* stannite-type CZTSe, aluminum-on-tin substitution, at the allowed chemical potentials that minimize its formation energy: r2SCAN with HSE06 band edges E_form at the VBM (q = 0) 0.64 eV, E_form at the VBM (q = -1) 0.69 eV
* FeCrV4 in C2/m: r2SCAN meta-GGA V 3d partial density of states at the Fermi level per eV per V atom 0.52, Cr 3d partial density of states at the Fermi level per eV per Cr atom 0.37, Fe 3d partial density of states at the Fermi level per eV per Fe atom 0.23
* Ti3Ni4Ga2 in P-3m1: r2SCAN meta-GGA dip position in the reflection spectrum 630 nm, reflectivity at the dip wavelength 46 %
* AuSbS2 in R-3m: r2SCAN+rVV10 shifted to the HSE06 gap computed absorption onset relative to the band gap 1.36 eV, E_onset (direct absorption, α = 10/μm) 2.40 eV, direct contribution to the absorption coefficient at 589 nm 0.00 per μm, limiting efficiency of a 0.5-micrometre-thick solar cell based on the direct absorption spectrum 5.0 %